Computed values

With r²SCAN, we obtain for ordered Ta₀.₅Nb₀.₅W₂Mo in P4̄m2, No. 115 a real part of the dielectric function at 633 nm of -3.8 and an imaginary dielectric function ε2(633 nm) of 21.

Calculations on holes in H5As3O10 in P-1 with HSE06 + SOC (remark: The holes are so heavy that they may hop rather than move in bands, which the calculation assumes) yield a Seebeck coefficient S at T = 900 K and doping concentration 1e+18 cm⁻³ of 855 μV K⁻¹, a Seebeck coefficient S at T = 900 K and doping concentration 1e+19 cm⁻³ of 656 μV K⁻¹, a Seebeck coefficient S at T = 900 K and doping concentration 1e+20 cm⁻³ of 458 μV K⁻¹ and a Seebeck coefficient S at T = 900 K and doping concentration 1e+21 cm⁻³ of 260 μV K⁻¹.

With r²SCAN, we obtain for Mg₅Au₄Zn₄ in I4/m, No. 87 a ΔHf of -0.39 eV atom⁻¹.

Calculations on a strontium gallate(010) slab in P2₁/c, No. 14 (top layer O, then 2 O) with r²SCAN yield a position of filled surface states above the valence band edge of 1.21 eV and a directionally averaged tensile surface stress of 0.4 N/m.

Calculations on GdRhIn in P6̄2m, No. 189 with r²SCAN yield a ⟨q_Bader⟩(Gd) of 1.50 e, a ⟨q_Bader⟩(Rh) of -1.44 e and a ⟨q_Bader⟩(In) of -0.06 e.

Calculations on YMo2Ga2 in I4/mmm with r²SCAN yield a wavelength of the dip in R(λ) of 670 nm and a reflectivity at the dip wavelength of 54 %.

Calculations on SrMg₂InSn in I4mm, No. 107 with PET-OMAD-S (machine-learned potential) yield a lowest optical-branch frequency at the BZ center (negative for an imaginary mode) of 64.41 cm^-1.

With PET-OMat-S (machine-learned potential), we obtain for CuGa₄AlTe₈ in P4̄2m, No. 111 (remark: without LO-TO splitting) a maximum zone-center phonon frequency (no LO-TO splitting) of 302 cm^-1.

With r²SCAN, we obtain for bismuth magnesium titanate in R3, No. 146 an electric field gradient Vzz at Mg of 0.74 ×10²¹ V/m², an electric field gradient asymmetry η at the magnesium nucleus of 0.00, a modulus of the magnesium nuclear quadrupole coupling e²Qq/h of 3.58 MHz, a Mg NQR frequency ν_NQR (highest line) of 1.08 MHz, an electric field gradient Vzz at Ti of 2.61 ×10²¹ V/m² and an electric field gradient asymmetry η at the titanium nucleus of 0.00.

With r²SCAN, we obtain for KBa₄Sb₃O₁₂ in Im3̄m, No. 229 an atomic volume of 15.0 Å3/atom.

Calculations on LiAcUO₅ in C2/c, No. 15 with r²SCAN yield an occupation n_5f per U atom of 2.5, an occupied U 5f band center relative to the valence band maximum of -1.88 eV, an occupation n_2p per O atom of 4.6 and an occupied O 2p band center relative to the valence band maximum of -2.08 eV.

Calculations on Ag₂HgSiSeS₃ in Cm, No. 8 with r²SCAN yield a ΔHf of -0.39 eV atom⁻¹.

Calculations on C₂₃H₁₅BrO in P2₁, No. 4 with r2SCAN+rVV10 yield an effective mass of electrons of 8.90 m₀.

With PET-OMat-S (machine-learned potential), we obtain for ordered Ca₂Ta₀.₅Nb₀.₅N₃ in C2, No. 5 a ΔHf of -1.26 eV atom⁻¹.

Calculations on the 189Os Mössbauer spectrum of NaOsO3 in R3 with r²SCAN yield a mean isomer shift δ (vs. ¹⁸⁹Ir source) of -2.66 mm/s.

With r2SCAN+U, we obtain for BiFeSbO₆ in P312, No. 149 (absolute temperature 300 K) a heat-carrier mean free path (median) of 34 nm, a median phonon group velocity (heat-carrying modes) of 2.7 km s⁻¹ and a median lifetime of the phonons responsible for heat conduction of 11 ps.

With r²SCAN, we obtain for V₅Ru₆Pt in Immm, No. 71 a magnetization M of 0.00 Bohr magnetons per atom.

With r2SCAN+rVV10, we obtain for C₂₂H₂₈CoN₂O₁₀ in P1̄, No. 2 a ΔHf of -0.42 eV atom⁻¹.

With r²SCAN, we obtain for SrZnIn₆ in P4/mmm, No. 123 a plasma frequency ωp of 5.08 eV, an RMS Fermi velocity of 9.68 ×10⁵ m/s, a ρλ of 19.8 ×10⁻¹⁶ Ω m², a minimum plasma frequency of 3.32 eV, a highest plasma frequency ωp in any direction of 5.76 eV and a product of bulk resistivity and mean free path (ρ0λ) along the optimal axis of 16.1 ×10⁻¹⁶ Ω m².

Calculations on In_Ga in ordered In₁.₇₅Ga₀.₂₅O₃ in C2/c, No. 15 (at the chemical potential limit most favorable to the defect) with r2SCAN with HSE06 band edges (remark: Its formation energy is below zero at every Fermi level, so either the crystal takes up this defect in bulk, or a competing phase that would limit it isn't listed) yield an energy of defect formation with the Fermi level at the gap centre of -0.24 eV.

Calculations on Y6Ru2Al in Immm with r²SCAN yield a reflectance at a wavelength of 450 nm of 58 %, a reflectance at a wavelength of 550 nm of 56 %, a reflectance at a wavelength of 633 nm of 56 % and a reflectance at a wavelength of 650 nm of 57 %.

With HSE06, we obtain for Hg substituting for Al in In5AlP4As2 in Pm (1 in 4) a theoretical max. energy gap near EF of 1.165 eV and a theoretical energy gap between occupied and unoccupied states of 0.000 eV.

With r²SCAN, we obtain for CrBON in Pmc2₁, No. 26 an electric field gradient Vzz at Cr of -1.37 ×10²¹ V/m², an electric field gradient asymmetry η at the chromium nucleus of 0.04, a modulus of the chromium nuclear quadrupole coupling e²Qq/h of 4.97 MHz, a Cr NQR frequency ν_NQR (highest line) of 2.49 MHz, an electric field gradient Vzz at B of -1.59 ×10²¹ V/m² and an electric field gradient asymmetry η at the boron nucleus of 0.22.

Calculations on Zn₃Ti₂O₇ in Cmc2₁, No. 36 with r²SCAN yield a largest electro-optic tensor element rij of 38.5 pm/V, a largest product of the cubed refractive index and the Pockels coefficient of 539 pm/V and a maximum n³r/ε with ε along the applied field of 8.37 pm/V.

Calculations on Li_Mg in ordered Mg₀.₂Cd₀.₈S in R3m, No. 160 with HSE06 (remark: further charges may be stable) yield a transition level ε(+/-) measured from the VBM of 0.45 eV and a transition level ε(+/-) measured down from the CBM of 1.94 eV.

With PBEsol+SOC, we obtain for TaV₂Pd₉ in P3̄m1, No. 164 a theoretical VBM–CBM gap of 0.00 eV.

Calculations on Pd₅Pb₃ in Pmma, No. 51 with r²SCAN yield a volumetric mass density of 12.60 g/cc, an energy relative to competing phases of 26 meV atom⁻¹, an energy of cohesion of 3.90 eV atom⁻¹ and a N(EF) of 0.49 per eV per atom.

With r2SCAN + SOC, we obtain for NaBiMoO4(SO4) in I-4 a r2SCAN band gap with spin-orbit coupling of 3.16 eV.

Calculations on the (201) surface of TaVC in P21/m with r²SCAN yield a workfunction of 4.55 eV.

With r2SCAN+U, we obtain for MnSbPoO₆ in Cc, No. 9 an energy separation between the spin-up and spin-down valence band maxima of 0.80 eV and a CBM offset between the two spin channels of 0.96 eV.

Calculations on NbMnPt₂ in P4/mmm, No. 123 with r²SCAN yield a ⟨q_Bader⟩(Nb) of 1.32 e, a ⟨q_Bader⟩(Mn) of 0.65 e and a ⟨q_Bader⟩(Pt) of -0.99 e.

With PET-OMat-S (machine-learned potential), we obtain for V₂Pd₃ in I4/mmm, No. 139 an atomic volume of 14.4 Å3/atom.